[r²SCAN] 2H-barium nickelate, +1% biaxial strain in the (0001) plane: hole effective mass (harmonic mean over directions) = 2.204 m0, E_strain = 1.488 meV atom⁻¹, mean in-plane normal stress in the tension-positive convention = 2.147 GPa
[r²SCAN] La2CuRuO6 in C2/m: spontaneous magnetization = 0.28 T, spin polarisation at the Fermi level = -100 %
[r2SCAN+U] orthorhombic Mn3 O10 Sr4 in Cmce, orthorhombic: calculated density = 5.24 g cm⁻³, energy relative to competing phases = 4 meV atom⁻¹
[r²SCAN] CsSnBO3 in P213: ∂Eg/∂p = 18.7 meV/GPa, calculated band gap volume deformation potential = -0.44 eV, bulk modulus = 23.7 GPa
[LDA] K4CdAsP in R3m, on the lattice of K4ZnAsP: calculated band gap = 0.71 eV
[r2SCAN+U] triclinic Ba4 O12 Pu3 Zn1 in P-1, triclinic: magnetization M = 0.20 μ_B/atom
[r²SCAN] trigonal Ba3 Np1 O9 Sc2 in P-3m1, trigonal: magnetization M = 0.07 μ_B/atom
[PET-OMAD-S (machine-learned potential)] cubic Ge5 N8 Sn1 in F-43m, cubic (remark: without LO-TO splitting): highest-frequency Γ mode without LO–TO splitting = 879 cm-1